First-principles data

Task: estimate the r²SCAN with HSE06 band edges result for CuYS₂ (No. 62).
Answer: p type limit above valence band 0.50 eV and n type limit below conduction band 1.24 eV

Task: estimate the r²SCAN+U result for Mn₃NiO₈ (No. 166).
Answer: field gradient Vzz (Ni) 1.80 ×10²¹ V/m², field gradient's asymmetry (Ni) 0.00, quadrupole coupling size (Ni) 7.05 MHz, highest NQR line (Ni) 3.53 MHz, field gradient Vzz (Mn) -2.85 ×10²¹ V/m² and field gradient's asymmetry (Mn) 0.30

Q: What does r²SCAN+rVV10 give for Ag₇Ba₈KTe₈F₈ (No. 119)?
A: The formation energy is -2.2 eV/atom.

Q: What does DFT (r2SCAN) give for Na2LiPaS4 (P2/m)?
A: The energy above hull is 23 meV/atom, the cohesive energy is 4.41 eV/atom, the density is 3.94 g/cm³ and the formation energy with spin-orbit coupling is -1.682 eV/atom.

Task: estimate the MS-B86bl result for the (11-20) surface of Nb₄B₂SnS (No. 187) (8.2 Å thick layer).
Answer: work function 3.8 eV

Q: What does DFT (r2SCAN) give for a neutral Ni vacancy in ScNiGe (Pnma) (Ni-rich)?
A: The unrelaxed formation energy is 1.59 eV and the change of net moment is 0.0 μB.

Q: What does DFT (r2SCAN) give for HfGa₂O₃ (No. 14)?
A: The formation energy is -2.5 eV/atom.

Q: What does r²SCAN+rVV10 give for TeSe₃O₈ (No. 6) (uniaxially strained by +2% along [010])?
A: The onset of strong absorption (10 per μm) is 4.263 eV, the reflectance at 589 nm is 14.24 %, the refractive index at 589 nm is 2.212, the extinction coefficient at 589 nm is 0.000, the refractive index at 193 nm is 2.096 and the extinction coefficient at 193 nm is 1.520.

Q: What does DFT (PBEsol) give for MgNiTh2N4 (Pmm2) (+4.5% shear strain between [001] and [100])?
A: The lowest optical phonon at the zone centre (negative if imaginary) is 67.39 cm⁻¹.

Q: What does DFT (r2SCAN) give for GaPdY (No. 189)?
A: The states at the Fermi level is 0.71 per eV per atom.

Task: estimate the DFT (r2SCAN) result for Y3Ru2Rh (Cmmm).
Answer: states at the Fermi level 0.53 per eV per atom

Task: estimate the AMSET in r²SCAN result for Zn2VN3 (Cmc21) (temperature: 300, carriers: electrons, doping: 19).
Answer: mobility of electrons at 300 K by AMSET 109 cm²/(V s), Seebeck coefficient with 10¹⁹ electrons per cm³ at 300 K by AMSET -237 μV/K and peak power factor with electrons at 300 K by AMSET 7.9 μW/(cm K²)